First-principles data

[r2SCAN meta-GGA] hexagonal Mg₂PdAl₃ in P6₃/mmc: mean atoms-in-molecules (AIM) charge on Mg = 1.58 e, mean atoms-in-molecules (AIM) charge on Pd = -3.47 e, mean atoms-in-molecules (AIM) charge on Al = 0.10 e
[r2SCAN meta-GGA] hexagonal Y₃PtAl₃Sn₂ in P6̄2m: mean atoms-in-molecules (AIM) charge on Y = 1.58 e, mean atoms-in-molecules (AIM) charge on Pt = -3.66 e, mean atoms-in-molecules (AIM) charge on Al = 0.99 e, mean atoms-in-molecules (AIM) charge on Sn = -2.03 e
[r2SCAN meta-GGA] tetragonal YbAu₄ in I4/m: mean atoms-in-molecules (AIM) charge on Yb = 1.57 e, mean atoms-in-molecules (AIM) charge on Au = -0.39 e
[r2SCAN meta-GGA] tetragonal PtCu₂ in I4₁/amd: mean atoms-in-molecules (AIM) charge on Pt = -0.55 e, mean atoms-in-molecules (AIM) charge on Cu = 0.27 e
[r2SCAN+rVV10] KBSe3 in Cc: mean atoms-in-molecules (AIM) charge on K = 0.83 e, mean atoms-in-molecules (AIM) charge on B = 0.85 e, mean atoms-in-molecules (AIM) charge on Se = -0.56 e
[r2SCAN meta-GGA] trigonal Mg₃Pd₄Al₂ in P3̄m1: mean atoms-in-molecules (AIM) charge on Mg = 1.57 e, mean atoms-in-molecules (AIM) charge on Pd = -1.83 e, mean atoms-in-molecules (AIM) charge on Al = 1.31 e
[r2SCAN meta-GGA] orthorhombic Cu₂MnSe₄ in Imma: mean atoms-in-molecules (AIM) charge on Cu = 0.52 e, mean atoms-in-molecules (AIM) charge on Mn = 1.16 e, mean atoms-in-molecules (AIM) charge on Se = -0.55 e
[r2SCAN meta-GGA] Ru2Sn13 in P-1: mean atoms-in-molecules (AIM) charge on Ru = -0.78 e, mean atoms-in-molecules (AIM) charge on Sn = 0.12 e
[r2SCAN meta-GGA] rhombohedral Fr₂KGa₃F₁₂ in R3̄m: mean atoms-in-molecules (AIM) charge on Fr = 0.96 e, mean atoms-in-molecules (AIM) charge on K = 0.90 e, mean atoms-in-molecules (AIM) charge on Ga = 2.21 e, mean atoms-in-molecules (AIM) charge on F = -0.79 e
[r2SCAN meta-GGA] rhombohedral Pd₂BiAs in R3̄m: mean atoms-in-molecules (AIM) charge on Pd = -0.27 e, mean atoms-in-molecules (AIM) charge on Bi = 0.54 e, mean atoms-in-molecules (AIM) charge on As = 0.00 e
[r2SCAN meta-GGA] Ni7Au2 in P-31m: mean atoms-in-molecules (AIM) charge on Ni = 0.12 e, mean atoms-in-molecules (AIM) charge on Au = -0.40 e
[r2SCAN+rVV10] monoclinic C₄H₆O₂N₂ in Pc: mean atoms-in-molecules (AIM) charge on C = 0.89 e, mean atoms-in-molecules (AIM) charge on H = 0.25 e, mean atoms-in-molecules (AIM) charge on O = -1.22 e, mean atoms-in-molecules (AIM) charge on N = -1.32 e
[r2SCAN meta-GGA] Sc2ZrFeCu2Al3 in Amm2: mean atoms-in-molecules (AIM) charge on Sc = 1.52 e, mean atoms-in-molecules (AIM) charge on Zr = 1.36 e, mean atoms-in-molecules (AIM) charge on Fe = -2.57 e, mean atoms-in-molecules (AIM) charge on Cu = -2.05 e, mean atoms-in-molecules (AIM) charge on Al = 0.76 e
[r2SCAN meta-GGA] monoclinic Sc₃Ag₂Sn₄ in C2/m: mean atoms-in-molecules (AIM) charge on Sc = 1.49 e, mean atoms-in-molecules (AIM) charge on Ag = -0.56 e, mean atoms-in-molecules (AIM) charge on Sn = -0.84 e
[r2SCAN+rVV10] C11H8Br3HgN3O in C2/m: mean atoms-in-molecules (AIM) charge on Hg = 0.75 e, mean atoms-in-molecules (AIM) charge on C = 0.38 e, mean atoms-in-molecules (AIM) charge on O = -1.21 e, mean atoms-in-molecules (AIM) charge on N = -1.31 e, mean atoms-in-molecules (AIM) charge on H = 0.14 e, mean atoms-in-molecules (AIM) charge on Br = -0.30 e
[r2SCAN meta-GGA] hexagonal RaReH₉ in P6₃/mmc: mean atoms-in-molecules (AIM) charge on Ra = 1.63 e, mean atoms-in-molecules (AIM) charge on Re = 1.28 e, mean atoms-in-molecules (AIM) charge on H = -0.32 e
[r2SCAN meta-GGA] hexagonal DyHg₂ in P6/mmm: mean atoms-in-molecules (AIM) charge on Dy = 1.56 e, mean atoms-in-molecules (AIM) charge on Hg = -0.78 e
[r2SCAN+U] monoclinic KTl₂PuBr₆ in P2₁/c: mean atoms-in-molecules (AIM) charge on K = 0.85 e, mean atoms-in-molecules (AIM) charge on Tl = 0.72 e, mean atoms-in-molecules (AIM) charge on Pu = 1.95 e, mean atoms-in-molecules (AIM) charge on Br = -0.71 e
[r2SCAN+rVV10] rhombohedral Au₂BiTe in R3̄m: mean atoms-in-molecules (AIM) charge on Au = -0.42 e, mean atoms-in-molecules (AIM) charge on Bi = 0.70 e, mean atoms-in-molecules (AIM) charge on Te = 0.13 e
[r2SCAN meta-GGA] orthorhombic Sc₄RhTe in Pnma: mean atoms-in-molecules (AIM) charge on Sc = 1.24 e, mean atoms-in-molecules (AIM) charge on Rh = -3.12 e, mean atoms-in-molecules (AIM) charge on Te = -1.85 e
[r2SCAN meta-GGA] tetragonal Ag₂CuTeS₄ in I4̄: mean atoms-in-molecules (AIM) charge on Ag = 0.45 e, mean atoms-in-molecules (AIM) charge on Cu = 0.61 e, mean atoms-in-molecules (AIM) charge on Te = 1.14 e, mean atoms-in-molecules (AIM) charge on S = -0.66 e
[r2SCAN meta-GGA] HfCoAl2 in Cmcm: mean atoms-in-molecules (AIM) charge on Hf = 1.43 e, mean atoms-in-molecules (AIM) charge on Co = -3.54 e, mean atoms-in-molecules (AIM) charge on Al = 1.06 e
[r2SCAN meta-GGA] monoclinic Ca₂Ir₂In in C2/c: mean atoms-in-molecules (AIM) charge on Ca = 1.37 e, mean atoms-in-molecules (AIM) charge on Ir = -1.44 e, mean atoms-in-molecules (AIM) charge on In = 0.13 e
[r2SCAN meta-GGA] orthorhombic Mg₃Pd in Pmmn: mean atoms-in-molecules (AIM) charge on Mg = 1.40 e, mean atoms-in-molecules (AIM) charge on Pd = -4.21 e